Computed values

- La2MgAu3Zn4 in P-4m2: r2SCAN mean Bader charge (La) 1.59 e, mean Bader charge (Mg) 1.47 e, mean Bader charge (Au) -1.34 e, mean Bader charge (Zn) -0.15 e
- Ba2TmNbO6 in Fm-3m, Ba vacancy: r²SCAN with HSE06 band edges (remark: further charges may be stable) zero phonon line (electron capture at charge -1) 3.86 eV, relaxation energy (electron capture at charge -1) 1.20 eV, mean phonon energy (electron capture at charge -1) 47 meV, lower bound on the Huang Rhys factor (electron capture at charge -1) 25.2, classical barrier to nonradiative capture (electron capture at charge -1) 1.47 eV, emission peak if radiative (electron capture at charge -1) 2.66 eV
- antiperovskite BiMg3N, negative charge carriers (e⁻): HSE06 with spin–orbit coupling Seebeck coefficient at 900 K (doping 1e+18 per cm³) -482 μV/K, Seebeck coefficient at 900 K (doping 1e+19 per cm³) -353 μV/K, Seebeck coefficient at 900 K (doping 1e+20 per cm³) -178 μV/K
- CdGaAsSe in R3m, on the lattice of CdGaAsS: GW (G0W0 from r²SCAN) calculated band gap 1.59 eV
- AuBr3ClK2 in Amm2, #38: N12 formation energy -1.06 eV/atom
- C20H10Br8O4 in P-1, #2: SevenNet-l3i5+D3(BJ) (machine-learned potential) (remark: doubtful: it relaxed to a cell whose proportions differ from the given one's by over 8%; without LO-TO splitting) highest zone-center phonon frequency 3203 cm-1
- Cd2MgTe3 in Cc, #9: r2SCAN net magnetic moment 0.00 μB/atom
- Ca5Mg4Rh4 in I4/m, #87: r2SCAN calculated band gap 0.00 eV
- P-3m1 MgBr2(0001) on P63/mmc MoS2(0001), fit 2: r²SCAN+rVV10 work of separation 0.226 J/m², shortest distance across 3.50 Å, interface dipole -0.150 eV
- rhombohedral B6P (10-11) on top of monoclinic HfS3 (001): r²SCAN+rVV10 work of separation 1.20 J/m², shortest distance across 1.82 Å, interface dipole -0.0109 eV
- N8Si5Sr2 in Pnma, #62: HSE06 calculated band gap 4.57 eV; vs experimental value: N8Si5Sr2 (Pmn21): optical gap 4.4 eV (approximate, reflection spectrum)
- AsCd2Ge2P3 in C2, #5: HSE06 volume 23.2 Å³/atom
- Al2Ru3Zr in P4/mmm, #123: r2SCAN (remark: metallic, and in good metals electrons carry most of the heat) bulk over shear modulus 2.15, longitudinal sound speed 6.28 km/s, transverse sound speed 3.37 km/s, mean sound speed 3.76 km/s, Debye temperature 457 K, minimum lattice thermal conductivity 1.2 W/(m K)
- AgBr8Fe2Rb in P-3, #147: HSE06 sizes of the largest moments within atomic spheres (Fe) 3.91 μB, sizes of the largest moments within atomic spheres (Br) 0.14 μB
- F3In2 in P-1, #2: r2SCAN mean Bader charge (In) 1.19 e, mean Bader charge (F) -0.79 e
- CdZn3Se2Te2 in R3m: Stillinger-Weber (force field) elastic constant C44 26.46 GPa, Poisson's ratio (Hill average) 0.312, longitudinal speed of sound in a polycrystal 4.286 km/s, transverse speed of sound in a polycrystal 2.239 km/s, elastic Debye temperature 249.6 K